Calculated properties

1. monoclinic PtAsS$_{4}$ (space group C2/m), at 600 K: r2SCAN+rVV10 (remark: metallic, and in good metals electrons carry most of the heat; the lattice part leaves out scattering by electrons, so may be too high) κ$_{L}$ along a 0.75 W/mK, lattice contribution to the b-axis thermal conductivity 4.3 W/mK, κ$_{ph}$ ∥ c 5.7 W/mK
2. orthorhombic Ca$_{4}$AgAuN$_{2}$ (space group Amm2): r2SCAN lightness in the CIE L*a*b* color space 73, CIE 1976 a* coordinate -1, CIELAB b* 0.00, chroma C* 1
3. cubic Ra$_{2}$MgPuO$_{6}$ (space group Fm$\bar{3}$m): r2SCAN+U volume per atom 15.2 Å^3/atom
4. aluminium arsenide, O-on-As substitution (OAs), in the growth that favours it most: r2SCAN with HSE06 band edges charge-state 0 formation energy (E$_{F}$ at the VB maximum) 3.06 eV, charge-state -1 formation energy (E$_{F}$ at the VB maximum) 4.57 eV